First-principles data

When InCu2Sc8 (space group C2/m) is calculated with r²SCAN, the volume dependence of the magnetic moment, ∂ln m/∂ln V is 1.81 and the bulk modulus (K) is 66.9 GPa.